Computed values

crystal, symmetry, system, theory, remark, heat of formation [eV/atom], observed
Hf₂GaN, P6₃/mmc, -, r²SCAN-L, -, -1.19, -
Ba₆Sr₅Ca, Immm, -, r2SCAN meta-GGA, -, -0.01, -
ScTaCoRu, P4mm, -, r2SCAN meta-GGA, -, -0.46, -
CaAgAs, P6̄2m, -, r2SCAN meta-GGA, -, -0.90, -
CrIr₅, P6̄2m, -, RPA@PBEsol, doubtful: it includes the strain energy of another functional's geometry, -0.15, -
Ni₂GaAl₂, P3̄m1, -, GGA-PBEsol, -, -0.56, -
Al₃NbO₆, P1̄, -, r2SCAN meta-GGA, -, -3.02, -
KLiThBr6, P-31c, -, r²SCAN+rVV10, -, -1.91, -
YMg₄Ir, Pmma, -, r2SCAN meta-GGA, -, -0.32, -
ZnTl₂SnAs₄, I4̄2m, -, r2SCAN meta-GGA, -, -0.10, -
Rh₄Pt₅Zn, P4/mmm, -, WC, doubtful: it includes the strain energy of another functional's geometry, -0.12, -
theta-CuAl2, I4/mcm, -, optB88-vdW, -, -0.17, formation enthalpy = -40.2 kJ/mol (θ)
TiMo2SiC4, P3m1, -, BEEF-vdW, -, 0.16, -
magnesium scandium sulfide thiospinel, -, -, r2SCAN meta-GGA, -, -2.06, -
alpha-hexacelsian (barium aluminum silicate), -, -, MS2, doubtful: it includes the strain energy of another functional's geometry, -3.19, BaAl2Si2O8 (phase not stated): formation enthalpy = -4222.1 kJ/mol (298 K)
Gd2O3, Ia-3, -, HSE06 hybrid DFT, -, -3.56, formation enthalpy = -1819.6 kJ/mol (298.15 K)
Cu₂InGaSe₂S₂, Fmm2, -, GGA-PBEsol, -, -0.49, -
Cd2Sn2SbAs3, C2, -, r²SCAN+rVV10, -, -0.14, -
C₁₆H₁₄N₈S₂, P2₁/c, -, r²SCAN+rVV10, -, 0.10, -
GeBi₂S₄, I4̄m2, -, optB88-vdW, doubtful: it includes the strain energy of another functional's geometry, -0.35, -
GaSi₄Te, R3m, -, r²SCAN+D4, -, -0.12, -
Li₃AcAs₂, P3̄m1, -, MS0, -, -1.05, -
KHgSb, P63/mmc, -, r²SCAN+SOC, doubtful: it includes the strain energy of another functional's geometry, -0.49, -
UMnAl2, Cmcm, -, r2SCAN meta-GGA, -, -0.28, -
Sb₂TeSe₂, R3̄m, no spin, r²SCAN+rVV10, -, -0.23, -
HfZrZn₁₇, R3m, -, r2SCAN meta-GGA, -, -0.16, -
Ba₂Pt₃CuSi₄, P4̄m2, -, r2SCAN meta-GGA, -, -0.72, -
TaNb4S4, I4/m, -, GGA-PBEsol, -, -0.98, -
Au₄Al₃Sn, Pmm2, -, r2SCAN meta-GGA, -, -0.24, -
Pd₂PtBi₆, P3̄1m, -, r²SCAN+rVV10, -, -0.17, -
C₂₀H₁₂CuN₂O₄, C2/c, -, r²SCAN+rVV10, -, -0.18, -
Mg₂ZnCdSSe₃, Cm, 1 + 1 superlattice, PET-OMAD-S (machine-learned potential), -, -0.95, -